First-principles data

With PBEsol+DMFT, we obtain for the (0 0 1) facet of TaNbC2 in I41/amd (6.7 Å thick) a γ of 3.436 mJ/(mol K²). With PBEsol+DMFT, we obtain for a (001) surface slab of DyTiGe (~8 Å thick) a γ of 8.220 mJ/(mol K²).